formula & space group & functional & remark & result \\
\hline
FeB & Pnma & PBEsol & - & net magnetic moment 1.11 μB/formula unit \\
Mn2Ni3Zn & P-3m1 & BEEF-vdW & another spin order may be lower & net magnetic moment 8.94 μB per formula unit \\
Cd8Zn3AuTe12 & P1 & r2SCAN+rVV10 & - & net magnetic moment 0.00 μB per formula unit \\
V4Mo7ReN16 & Pmm2 & PBEsol & - & total spin moment 0.00 μB per formula unit \\
ZrGa2Ge & Amm2 & r²SCAN & - & magnetic moment per formula unit 0.00 μB \\
CoPdNi & P3m1 & revTPSS & another spin order may be lower & total magnetic moment per formula unit 2.82 μB \\
Ca2H3Br & P-3m1 & r²SCAN & - & magnetic moment 0.00 μB per formula unit \\
LiHg2AlSe4 & I-4 & r2SCAN+rVV10 & - & net magnetic moment 0.00 μB per formula unit \\
Y9Bi5O5 & P4/n & r2SCAN+rVV10 & - & magnetic moment per formula unit 0.00 μB \\
Cr3Pt7 & C2/m & r²SCAN & another spin order may be lower & total spin moment per formula unit 9.02 μB \\
NaBi7Cu7RuO8Se8 & Pm & r²SCAN & - & total spin moment 0.00 μB per formula unit \\
In2CoF4 & I4/mmm & LDA & another spin order may be lower & net magnetic moment 3.00 μB per formula unit \\
AlAsO4 & Cmmm & r²SCAN & - & total magnetic moment per formula unit 0.00 μB \\
VRu3 & P6_3/mmc & r²SCAN & - & magnetic moment per formula unit 0.31 μB \\
Na3NpO4 & Fmmm & r²SCAN & other calculations of this phase find no net moment & magnetic moment per formula unit 2.0 μB \\
Rb3As7 & Cc & r2SCAN+rVV10 & - & magnetic moment 0.00 μB per formula unit \\
Rh2Cu3 & I4/mmm & HSE06 & doubtful; another spin order may be lower & magnetic moment 2.30 μB/formula unit \\
NaLi(N3)2 & C2/m & r2SCAN+rVV10 & - & total magnetic moment 0.00 μB per formula unit \\
Zr2Mn3Ga & P6_3/mmc & r²SCAN & - & net moment 0.00 μB/formula unit \\
CrFe2ZnN & P4/mmm & r2SCAN+SOC & another spin order may be lower & total spin moment 5.84 μB/formula unit \\
hexagonal HfB2 & - & r²SCAN & - & net moment 0.00 μB/formula unit \\
Rb6CdO4 & P6_3mc & r2SCAN+rVV10 & - & net magnetic moment 0.00 μB per formula unit \\
VCo2Bi & I4/mmm & r²SCAN & - & magnetic moment per formula unit 0.00 μB \\
BaW2O6 & C2/m & r2SCAN+U & the magnetic order is undecided & total spin moment per formula unit 2.00 μB \\
GaS2 & Pbcn & r2SCAN+rVV10 & - & total spin moment 0.00 μB/formula unit \\
MnAs & P6_3/mmc & PBE & - & magnetic moment per formula unit 2.50 μB \\
Ta3Co2Si2B & Cmcm & PBE & - & magnetic moment 0.00 μB/formula unit \\
Pd2In3Sn & Pn-3m & r²SCAN & - & total spin moment 0.00 μB/formula unit \\
LuYO3 & Pnma & r²SCAN & - & net magnetic moment 0.00 μB per formula unit \\
In3SbS2 & Pmn2_1 & r2SCAN+rVV10 & - & net magnetic moment 0.00 μB/formula unit \\
BaP2N4 & P6322 & PBE & - & magnetic moment 0.00 μB per formula unit \\
Ni2ZrGe & P6_3/mmc & r²SCAN & the magnetic order is undecided & magnetic moment 0.27 μB/formula unit \\